film of TiAl(101) on SrCu₂O₂(100) by r²SCAN+rVV10 → shortest distance across the interface 1.88 Å, interface dipole potential step ΔV 1.56 eV
film of Ni₃Sn₄(001) on NiO(100) by r²SCAN+rVV10 → shortest distance across the interface 2.06 Å, interface dipole potential step ΔV 1.00 eV
Pm-3m NbRh3(100) on F-43m TiCoSb(100) by r²SCAN+rVV10 → shortest distance across the interface 2.42 Å, interface dipole potential step ΔV 0.73 eV
film of Nb(110) on perovskite CaSnO₃(001) by r²SCAN+rVV10 → shortest distance across the interface 2.07 Å, interface dipole potential step ΔV 1.34 eV
film of Ti₃AlN(111) on La₂GeI₂(0001) by r²SCAN+rVV10 → shortest distance across the interface 2.88 Å, interface dipole potential step ΔV 0.28 eV
film of Pt(100) on LiOH(001) by r²SCAN+rVV10 → shortest distance across the interface 2.11 Å, interface dipole potential step ΔV 2.68 eV
film of Sr(0001) on Ba₄As₂O(001) by r²SCAN+rVV10 → shortest distance across the interface 3.12 Å, interface dipole potential step ΔV 0.94 eV
film of CoPt(100) on cubic GaN(110) by r²SCAN+rVV10 → shortest distance across the interface 1.91 Å, interface dipole potential step ΔV -0.328 eV
film of YIr₂(111) on Ta₂O₅(110) by r²SCAN+rVV10 → shortest distance across the interface 2.15 Å, interface dipole potential step ΔV -1.33 eV
film of Cu(100) on MgSe₂(100) by r²SCAN+rVV10 → shortest distance across the interface 2.33 Å, interface dipole potential step ΔV -0.08 eV
P63/mmc V2AlC(0001) on P4/nmm AgLaOS(001) by r²SCAN+rVV10 → shortest distance across the interface 2.56 Å
film of InGaSb₂(001) [zincblende (100)] on HgCdTe₂(001) [zincblende (100)], coincidence cell 2 by r²SCAN+rVV10 → minimum film–substrate interatomic distance 2.76 Å
film of Cu₃NbS₄(110) on GdGaO₃(001) by r²SCAN+rVV10 → shortest distance across the interface 1.91 Å
film of CuAl(001) on SnO(001) by r²SCAN+rVV10 → shortest distance across the interface 2.49 Å, interface dipole potential step ΔV 0.612 eV
film of Sb(0001) on SnNb₂O₆(001) by r²SCAN+rVV10 → shortest distance across the interface 2.93 Å, interface dipole potential step ΔV -0.61 eV
film of Cu₃VS₄(100) on RbLaO₂(101̄4) by r²SCAN+rVV10 → shortest distance across the interface 1.82 Å
film of CoGa₃(001) on BiOCl(001) by r²SCAN+rVV10 → shortest distance across the interface 2.79 Å
film of TiGe₂(111) on NaInS₂(101̄4) by r²SCAN+rVV10 → shortest distance across the interface 2.32 Å, interface dipole potential step ΔV 0.28 eV
P4/nmm BiOF(001) on Fd-3m Ca2Ta2O7(100) by r²SCAN+rVV10 → shortest distance across the interface 2.07 Å
Pnma Ru2Si(001) on Cmcm Ta3N5(001) by r²SCAN+rVV10 → shortest distance across the interface 2.00 Å, interface dipole potential step ΔV 1.31 eV
film of Nb₂GaC(0001) on cubic ZrO₂(111) by r²SCAN+rVV10 → shortest distance across the interface 2.17 Å, interface dipole potential step ΔV 0.881 eV
film of TiAl₃(101) on CuInTe₂(110) by r²SCAN+rVV10 → shortest distance across the interface 2.36 Å, interface dipole potential step ΔV 0.05 eV
P-3m1 Ag2F(10-10) on P-3m1 CaMg2As2(10-11) by r²SCAN+rVV10 → shortest distance across the interface 1.86 Å, interface dipole potential step ΔV 1.17 eV
film of AlB2-type YSi₂(101̄0) on Ba₂SnO₄(001) by r²SCAN+rVV10 → shortest distance across the interface 1.93 Å, interface dipole potential step ΔV 3.91 eV
film of NaCl(100) on SrBi₂Ta₂O₉(100) by r²SCAN+rVV10 → shortest distance across the interface 2.28 Å, interface dipole potential step ΔV -1.37 eV
film of HfW₂(100) on InPO₄(011) by r²SCAN+rVV10 → shortest distance across the interface 2.04 Å, interface dipole potential step ΔV -1.39 eV
film of tetragonal ZrO₂(001) on Cu₃TaS₄(100) by r²SCAN+rVV10 → shortest distance across the interface 2.06 Å
film of BiAlO₃(112̄0) on YTaO₄(001) by r²SCAN+rVV10 → shortest distance across the interface 1.86 Å
film of Y₃Al₅O₁₂(110) on rhombohedral CuAlO₂(011̄2) by r²SCAN+rVV10 → shortest distance across the interface 1.79 Å
film of AlGaAs₂(001) [zincblende (100)] on InGaN₂(100) [wurtzite (11-20)] by r²SCAN+rVV10 → shortest distance across the interface 1.90 Å
film of TmAu(111) on Bi₂GeTe₄(0001) by r²SCAN+rVV10 → shortest distance across the interface 2.99 Å
film of BiFeO₃(112̄0) on rhombohedral BaTiO₃(112̄0) by r²SCAN+rVV10 → shortest distance across the interface 1.96 Å